DFT results

CaCdTe2 [P4/mmm, no. 123] | DFT-LDA | unit cell volume: 114.4 Å³ | number of atoms in the cell: 4
AuGeTh [P-6m2, no. 187] | DFT (r2SCAN) | unit cell volume (3 atoms): 68.76 Å³
CdPbSSe [Amm2, no. 38] | DFT-LDA | unit cell volume: 187.6 Å³ | number of atoms in the cell: 8
Ba2OSe [P4/nmm] | DFT (r2SCAN) | unit cell volume (8 atoms): 237.0 Å³
IrAlCl6 [C2/m] | r²SCAN+rVV10 | unit cell volume (32 atoms): 704.1 Å³
zinc-blende GaN [F-43m] | DFT-LDA | unit cell volume (Z = 4): 92.14 Å³
LaNi [Fm-3m, no. 225] | DFT (r2SCAN) | unit cell volume: 193.5 Å³ | number of atoms in the cell: 8
NaCoTaO4 [P3] | r²SCAN+U | unit cell volume (63 atoms): 751.6 Å³
CN2VZr2 [P-3m1, no. 164] | SevenNet-0 (machine-learned potential) | unit cell volume: 68.63 Å³ | number of formula units Z: 1
Sc3Zr2In3 [Immm] | DFT (r2SCAN) | unit cell volume: 360.8 Å³ | number of atoms in the cell: 16
Cd4S2SeTe [C2/m] | DFT (r2SCAN) | unit cell volume: 368.3 Å³ | number of formula units Z: 2
Cu2HfO4V [P4/mmm, no. 123] | SevenNet-l3i5 (machine-learned potential) | unit cell volume (Z = 1): 84.42 Å³